Computed values

1T-HfS₂ (space group P3̄m1, #164) by PBEsol, with HSE06's band energies → ρ_acoustic/ρ_total for holes, to the nearest 5% 15 %, momentum relaxation time τm for holes 13 fs, μp ∥ c (uniaxial crystal) 76 cm2/V·s, mobility of holes along the most favourable axis, computed using full matrix elements 76 cm2/V·s, thermopower magnitude at a hole density of 10¹⁸ cm⁻³ from the same model 480 μV K⁻¹, valence-band DOS mass m*_DOS based on HSE06 band energies 1.32 m0